Calculated properties

Task: estimate the r²SCAN+rVV10 result for orthorhombic VYO3 in Pnma.
Answer: bulk modulus B 204 GPa

Q: What does PET-MAD-S 1.6+D3(BJ) (machine-learned potential) give for trigonal Sn3TiS3Se5 in P3m1 ([1-100] axis strained uniaxially by +1.6%)?
A: The minimum optical phonon frequency ω_min at the Γ point (imaginary modes negative) is 15.61 1/cm.